At the DFT-r2SCAN level, interstitial Co in Ti4ZnN3 in No. 194 shows a change in cell volume induced by one extra cobalt atom of 4.2 Å³ and a difference in total cell magnetic moment (with minus without one interstitial Co atom) of 0.87 μB.